Within r2SCAN+rVV10, PtSeS on PtSeTe is found to have an interlayer adhesion energy of 15.7 meV/Å², a vdW gap width of 3.46 angstrom and an interfacial dipole step ΔV of 0.410 eV.
the 2D heterostructure Mo0.5W0.5Se2/WTeS was studied in r2SCAN+rVV10, where its interlayer adhesion energy equals 17.59 meV/Å², its vdW gap width equals 3.433 angstrom and its interfacial dipole step ΔV equals -0.041 eV.
the 2D heterostructure PbBi2Te4/antimonene was studied in r2SCAN+rVV10 (remark: unreliable, as it has next to no gap), where its interlayer adhesion energy equals 13.1 meV/Å², its vdW gap width equals 3.70 angstrom and its interfacial dipole step ΔV equals 0.0656 eV.
Within r2SCAN+rVV10, the 2D heterostructure PbI2/MoTe2 is found to have an interlayer adhesion energy of 11.54 meV/Å², a vdW gap width of 3.87 angstrom and an interfacial dipole step ΔV of -0.03 eV.
the 2D heterostructure ZrSe3/HfS2 was studied in r2SCAN+rVV10, where its interlayer adhesion energy equals 14.95 meV/Å², its vdW gap width equals 3.427 angstrom and its interfacial dipole step ΔV equals -0.096 eV.
the 2D heterostructure ZrNBr/Bi2Te3 was studied in r2SCAN+rVV10, where its interlayer adhesion energy equals 12.97 meV/Å², its vdW gap width equals 3.606 angstrom and its interfacial dipole step ΔV equals -0.071 eV.
the 2D heterostructure PtTeSe/ZrSe2 was studied in r2SCAN+rVV10, where its interlayer adhesion energy equals 14.6 meV/Å², its vdW gap width equals 3.35 angstrom and its interfacial dipole step ΔV equals -0.0279 eV.
Within r2SCAN+rVV10, the 2D heterostructure Mo0.5W0.5Se2/PtSe2 is found to have an interlayer adhesion energy of 15.9 meV/Å², a vdW gap width of 3.49 angstrom and an interfacial dipole step ΔV of -0.0557 eV.
the 2D heterostructure MoSSe/WS2 was studied in r2SCAN+rVV10, where its interlayer adhesion energy equals 17.8 meV/Å², its vdW gap width equals 3.52 angstrom and its interfacial dipole step ΔV equals -0.0294 eV.
Within r2SCAN+rVV10, the 2D heterostructure GaSe/BiI3 is found to have an interlayer adhesion energy of 9.98 meV/Å², a vdW gap width of 3.65 angstrom and an interfacial dipole step ΔV of 0.00960 eV.
Within r2SCAN+rVV10, Mo0.25W0.75Se2 on WSe2 is found to have an interlayer adhesion energy of 17.5 meV/Å², a vdW gap width of 3.55 angstrom and an interfacial dipole step ΔV of 0.0221 eV.
Within r2SCAN+rVV10, the 2D heterostructure BiTeI/Cu2WS4 is found to have an interlayer adhesion energy of 10.60 meV/Å² and a vdW gap width of 3.454 angstrom.
the 2D heterostructure WSi2N4/ZrNCl was studied in r2SCAN+rVV10, where its interlayer adhesion energy equals 17.33 meV/Å², its vdW gap width equals 3.248 angstrom and its interfacial dipole step ΔV equals 0.007 eV.
Within r2SCAN+rVV10, the 2D heterostructure GaS/Sb2Te3 is found to have an interlayer adhesion energy of 13.35 meV/Å², a vdW gap width of 3.612 angstrom and an interfacial dipole step ΔV of 0.001 eV.
Within r2SCAN+rVV10, the 2D heterostructure Mo0.25W0.75S2/MoSeS is found to have an interlayer adhesion energy of 17.68 meV/Å², a vdW gap width of 3.399 angstrom and an interfacial dipole step ΔV of -0.029 eV.
Within r2SCAN+rVV10, PtTe2 on PtS2 is found to have an interlayer adhesion energy of 14.77 meV/Å², a vdW gap width of 3.545 angstrom and an interfacial dipole step ΔV of -0.197 eV.
Within r2SCAN+rVV10, the 2D heterostructure arsenene/In2Se3-oct is found to have an interlayer adhesion energy of 12.87 meV/Å², a vdW gap width of 3.495 angstrom and an interfacial dipole step ΔV of -0.219 eV.
the 2D heterostructure PbO/GaSe was studied in r2SCAN+rVV10, where its interlayer adhesion energy equals 10.5 meV/Å², its vdW gap width equals 3.78 angstrom and its interfacial dipole step ΔV equals -0.0563 eV.
Within r2SCAN+rVV10, the 2D heterostructure GaSe/GeBi2Te4 is found to have an interlayer adhesion energy of 12.98 meV/Å² and a vdW gap width of 3.663 angstrom.
the 2D heterostructure CH/phosphorene was studied in r2SCAN+rVV10, where its interlayer adhesion energy equals 15.6 meV/Å², its vdW gap width equals 2.82 angstrom and its interfacial dipole step ΔV equals -0.135 eV.
WTe2 on antimonene was studied in r2SCAN+rVV10, where its interlayer adhesion energy equals 13.7 meV/Å², its vdW gap width equals 3.87 angstrom and its interfacial dipole step ΔV equals -0.103 eV.
Within r2SCAN+rVV10, the 2D heterostructure TeO2/MgAl2Se4 is found to have an interlayer adhesion energy of 12.98 meV/Å², a vdW gap width of 3.236 angstrom and an interfacial dipole step ΔV of 0.041 eV.
the 2D heterostructure SnSe2/Bi2Te2S was studied in r2SCAN+rVV10, where its interlayer adhesion energy equals 13.50 meV/Å², its vdW gap width equals 3.583 angstrom and its interfacial dipole step ΔV equals 0.068 eV.
the 2D heterostructure BiOBr/Bi2Se3 was studied in r2SCAN+rVV10, where its interlayer adhesion energy equals 11.82 meV/Å² and its vdW gap width equals 3.435 angstrom.